Within r2SCAN+U, tetragonal AgMn4O8 in I4/m, #87 is found to have a ΔE_hull of 0.0 meV atom⁻¹, a N(EF) of 0.34 per eV per atom, an unrenormalized Sommerfeld coefficient γ0 of 10.3 mJ/(mol K²) and a density of 5.47 g cm⁻³.